r²SCAN+rVV10 predicts that dimorphite (tetraarsenic trisulfide) has a unit-cell volume (28 atoms) of 737.0 Å³.
PET-OMat-S (machine-learned potential) gives HfZrNb4Mo2C6 [Pm] a unit cell volume of 177.2 Å³ and a number of formula units Z of 1.
SevenNet-0 (machine-learned potential) gives nickel digermanide [C2/m] a unit cell volume of 185.3 Å³ and a number of formula units Z of 4.
r²SCAN+U predicts that CoCsO2 [P212121] has a conventional cell volume (16 atoms) of 287.8 Å³.
HSE06 gives rosiaite-type calcium metaantimonate a unit cell volume of 120.6 Å³ and a number of atoms in the cell of 9.
r2SCAN predicts that Zn4NaAs3 [R-3m] has a volume of the unit cell (hexagonal axes, 24 atoms) of 484.2 Å³.
r²SCAN+D3(BJ)-ATM gives Zr2Lu2O7 [C2/m] a unit cell volume (Z = 2) of 344.2 Å³.
LDA predicts that B2 RuTa has a unit cell volume (Z = 1) of 30.33 Å³ and a volume per atom of 15.16 Å³.
r2SCAN predicts that Cs11KMg2Ge16 [P21] has a cell volume V (60 atoms) of 2530 Å³.
PBE predicts that Be(HF2)F [P212121] has a unit cell volume (20 atoms) of 296.4 Å³.
r²SCAN+U predicts that V3Y4SiO16 [P-4m2] has a conventional cell volume of 315.6 Å³, a number of atoms in the cell of 24 and a volume per atom of 13.15 Å³.
PBEsol predicts that 1T-iridium ditelluride has a cell volume V of 71.49 Å³ and a number of formula units Z of 1.
PBEsol gives Al3NP2 [P3m1] a conventional cell volume (6 atoms) of 101.0 Å³ and a volume per atom of 16.84 Å³.
SevenNet-0 (machine-learned potential) gives Ga2In2AsP3 [R3m] a conventional cell volume (hexagonal axes) of 585.0 Å³ and a number of formula units Z of 3.
PBE predicts that Zn2SSe [R-3m] has a cell volume V (hexagonal axes) of 215.7 Å³ and a number of formula units Z of 3.
rev-vdW-DF2 predicts that PdTe2 [P-3m1] has a unit cell volume (Z = 1) of 74.16 Å³.
PET-OMat-S (machine-learned potential) predicts that InVScC [P-6m2] has a conventional cell volume of 126.1 Å³ and a number of formula units Z of 2.
SevenNet-l3i5+D3(BJ) (machine-learned potential) gives CdNaBO3 [C2/c] a unit cell volume (24 atoms) of 284.8 Å³.
optPBE-vdW predicts that GaInSb2P4 [Amm2] has a cell volume of 362.6 Å³, a number of atoms in the cell of 16 and a volume per atom of 22.67 Å³.
PBEsol predicts that CrUBa2O6 [Fm-3m] has a unit cell volume of 559.5 Å³, a number of atoms in the cell of 40 and a volume per atom of 13.99 Å³.
r2SCAN gives Ag3PtBa4 [Pmm2] a volume of the conventional unit cell of 274.9 Å³, a number of formula units Z of 1 and a volume per atom of 34.36 Å³.
r2SCAN gives NbHf2C3 [C2/m] a unit cell volume of 144.4 Å³ and a number of formula units Z of 2.
r²SCAN+rVV10 predicts that Tm2LaTl3Te6 [C2/m] has a conventional cell volume of 830.2 Å³, a number of atoms in the cell of 24 and a volume per atom of 34.59 Å³.
PBEsol predicts that Cr8VTaHf2 [P-4m2] has a cell volume V of 162.7 Å³, a number of formula units Z of 1 and a volume per atom of 13.56 Å³.